Compound  Symmetry  Theory  Result
Nb-Mo-Pt compound NbMoPt4  Pmmm  PET-OMat-S (machine-learned potential)  cell volume (Z = 1) 94.53 Å³
Li-Mg-Pt compound LiMgPt6  Fm-3m  r2SCAN  unit cell volume (32 atoms) 472.0 Å³
beryllium aluminum vanadium oxide (Be3AlV2O8)  P2_1/m  r2SCAN+U  unit cell volume (28 atoms) 238.8 Å³
Sr2AgAuBi2  P-4m2  BLYP  cell volume V (Z = 1) 200.8 Å³; volume per atom 33.46 Å³
AcCuSn  P63/mmc  r2SCAN  cell volume V 164.3 Å³; number of atoms in the cell 6
HfZr4SiN2  P-6m2  PBEsol  volume of the unit cell (8 atoms) 129.9 Å³
Sr2SbI  R-3m  r2SCAN  cell volume V (hexagonal axes, 12 atoms) 483.4 Å³
thallium nickel sulfide (TlNi2S3)  P-3m1  r2SCAN+rVV10  conventional cell volume (Z = 2) 222.1 Å³
half-Heusler HfIrAs  F-43m  r2SCAN  conventional cell volume 226.0 Å³; number of atoms in the cell 12; volume per atom 18.83 Å³
copper gallium aluminum oxide (CuGa2AlO5)  P-6m2  HSE06  unit cell volume (9 atoms) 91.98 Å³
Rh-Cu compound Rh2Cu3  R-3m  AM05  volume of the unit cell (hexagonal axes) 185.6 Å³; number of formula units Z 3
GaSc3Cs4P8S28  C2  HSEsol  cell volume 2299 Å³; number of atoms in the cell 88
Gd-Ir-In compound Gd4IrIn  F-43m  r2SCAN  conventional cell volume 2612 Å³; number of atoms in the cell 96; volume per atom 27.21 Å³
CdHgTe2  P3m1  PBEsol  cell volume 136.9 Å³; number of formula units Z 1
strontium lead tin oxide (Sr3PbSn2O9)  P-3m1  MS-PBEl  volume of the conventional unit cell 215.8 Å³; number of atoms in the cell 15; volume per atom 14.39 Å³
Hf-Co-Ga compound HfCoGa  P-62m  r2SCAN  volume of the unit cell (Z = 3) 135.7 Å³
Cd5Te3Se2  R3m  r2SCAN+D3  cell volume V (hexagonal axes) 960.6 Å³; number of formula units Z 3
Rb2PbMgF6  Fm-3m  HSE06  unit cell volume 695.2 Å³; number of atoms in the cell 40
Os-Au-Zn-Ga compound Os2AuZn4Ga  R-3m  RPBE  conventional cell volume (hexagonal axes, 24 atoms) 362.4 Å³
calcium iridium silicide (CaIrSi3)  I4mm  r2SCAN  cell volume V (Z = 2) 173.0 Å³
Bi4Se3S3  Pmc21  r2SCAN+D4  cell volume 536.4 Å³; number of formula units Z 2
cobalt nickel arsenide (Co2Ni9As)  P4/mmm  PET-OMat-S (machine-learned potential)  volume of the conventional unit cell (12 atoms) 132.6 Å³
pyrophyllite dehydroxylate (Al2Si4O11)  -  MACE-MPA-0+D3(BJ) (machine-learned potential)  unit cell volume 223.7 Å³; number of atoms in the cell 17; volume per atom 13.16 Å³
Ba2PF  Pnma  r2SCAN  conventional cell volume 480.3 Å³; number of atoms in the cell 16